formula & space group & system & functional & result \\
\hline
K4H2ClBr & P2/m & at a pressure of 2 GPa & r2SCAN+D3(BJ) & lowest optical phonon at the zone centre (negative if imaginary) 53.92 cm⁻¹; mean electronic relative permittivity 2.567; long-wavelength refractive index (mean over directions) 1.602 \\
Ba2Sr2Cd4Si3Ge & I4mm & lattice fixed to that of Ba2Sr2Mg4Si3Ge & PBEsol & lowest optical phonon at the zone centre (negative if imaginary) 64.47 cm⁻¹ \\